Computed values

r2SCAN+U run on monoclinic Na₅Fe₄(O₂)(PO₄)₅ (C2, #5) finished: cell volume V (Z = 2) = 967.7 Å³
r2SCAN+D3(BJ) run on monoclinic C₁₀H₈BrSb₃O₂ (P2₁/m, #11) finished: cell volume V (Z = 2) = 671.9 Å³
LAK run on NaLaZr2O6 (P4/mmm) finished: cell volume V (10 atoms) = 142.4 Å³, volume per atom = 14.24 Å³
DFT (r2SCAN) run on orthorhombic MgHg₄Zn₂Se₇ (Imm2, #44) finished: cell volume V = 757.2 Å³, number of atoms in the cell = 28, volume per atom = 27.04 Å³